PbC [P-6m2, #187] by PET-MAD-S 1.6 (machine-learned potential) => unit cell volume (Z = 1) 34.02 Å³
matlockite-type BaFI by DFT (PBEsol) => unit cell volume 166.4 Å³, number of atoms in the cell 6
SrAuCuSi2 [I-4m2] by PET-OMAD-S (machine-learned potential) => unit cell volume 180.8 Å³, number of atoms in the cell 10, volume per atom 18.08 Å³
Sr18NiTi6Ge2O36 [Fmmm, #69] by r2SCAN meta-GGA => unit cell volume 3367 Å³, number of formula units Z 4
CaZn2As2 [P-3m1, #164] by r²SCAN+rVV10 => unit cell volume (Z = 1) 102.7 Å³
Sn3As4 [I-43d, #220] by rev-vdW-DF2 => unit cell volume (Z = 4) 800.4 Å³
V2PdAgS4 [P-3m1, #164] by PET-OMat-S (machine-learned potential) => unit cell volume (Z = 1) 134.0 Å³
WZ gallium(III) arsenide by PBEsol+D3(BJ) => unit cell volume 90.22 Å³, number of atoms in the cell 4, volume per atom 22.55 Å³
c-boron nitride by r2SCAN meta-GGA => unit cell volume 46.97 Å³, number of formula units Z 4
tetrahedrite Cu12Sb4S13 by r²SCAN0 => unit cell volume (58 atoms) 1108 Å³
La2CoGa [R3m, #160] by DFT (PBEsol) => unit cell volume (hexagonal axes, 12 atoms) 274.7 Å³
Cs4CaCr3Br12 [Im-3, #204] by r2SCAN meta-GGA => unit cell volume 1298 Å³, number of formula units Z 2
Zr3Se4Te2 [P3m1, #156] by r²SCAN+D3(BJ) => unit cell volume (Z = 1) 245.6 Å³, volume per atom 27.28 Å³
Ni6In2BiSb [P-6m2, #187] by DFT (PBEsol) => unit cell volume 155.9 Å³, number of atoms in the cell 10
HgCd2Te2Se [Cmc2_1, #36] by r²SCAN+rVV10 => unit cell volume (24 atoms) 781.9 Å³, volume per atom 32.58 Å³
aluminium niobate [P2/c, #13] by r²SCAN+D3(BJ)-ATM => unit cell volume (12 atoms) 119.7 Å³, volume per atom 9.976 Å³